Computed values

Task: estimate the r2SCAN result for Ca3SeSi2C in No. 65 (remark: doubtful: the cell and its end members may not have kept one structure).
Answer: energy of mixing from Ca3SeC3 and Ca3SeSi3 in the Cmmm structure 10.34 meV/atom